| Crystal | Symmetry | Method | Remark | Net magnetic moment [μB per formula unit] |
|---|---|---|---|---|
| KGdSn2O6 (potassium gadolinium tin oxide) | P4/mmm | rSCAN | another spin order may be lower | 7.0 |
| Eu-Tl-In compound Eu2Tl3In | P3m1 | DFT-r2SCAN | - | 0.00 |
| CeMn2Ge2N | P4/mmm | DFT-r2SCAN | - | 7.55 |
| BiFeO3 (bismuth iron oxide) | R3c | DFT-PBEsol | not the ground state | 3.18 |
| Mn-Cu compound Mn3Cu | Pm-3m | optB88-vdW | other calculations of this phase find no net moment | 1.14 |
| CrHfF6 (chromium hafnium fluoride) | R-3 | DFT-r2SCAN | another spin order may be lower | 4.0 |
| rhombohedral NiF3 | R-3c | DFT-r2SCAN | - | 1.0 |
| BaSrCo2O5 (barium strontium cobalt oxide) | P4/mbm | PBE+U | - | 0.00 |
| Mn2FeSn | F-43m | TM | another spin order may be lower | 7.71 |
| RbTi4Ge4Te4 | Cmmm | DFT-r2SCAN | - | 0.00 |
| Ho-Th-Ir-Al compound Ho5Th3Ir2Al2 | F-43m | DFT-r2SCAN | 4f moments left out | 0.00 |
| SrHg4TeS4 | C2 | r²SCAN+rVV10 | - | 0.00 |
| Cs2CoP2O7 | P-421m | DFT-r2SCAN | - | 0.00 |
| YAg3Si2O7 | P63/m | DFT-r2SCAN | - | 0.00 |
| orthorhombic YMnO3 | Pnma | r²SCAN+U | - | 4.0 |
| ScZrNb | I4mm | DFT-PBEsol | - | 0.00 |
| SbAs | P63mc | r²SCAN+rVV10 | - | 0.00 |
| YCBr | C2/m | r²SCAN+rVV10 | - | 0.00 |
| SrLaCoFeO6 | Cm | r²SCAN+U | - | 6.0 |
| NaLiCu2O4 (sodium lithium copper oxide) | Cm | DFT-r2SCAN | - | 0.00 |
| Hf2SnV2S10 | P-3m1 | DFT-PBEsol | another spin order may be lower | 2.09 |
| BaNd2Mn2O7 (barium neodymium manganese oxide) | I4/mmm | DFT-r2SCAN | 4f moments left out; the magnetic order is undecided | 8.00 |
| Ru2CoSn | P4/mmm | DFT-PBEsol | another spin order may be lower | 2.88 |
| KTaN2 | P4/nmm | DFT-r2SCAN | - | 0.00 |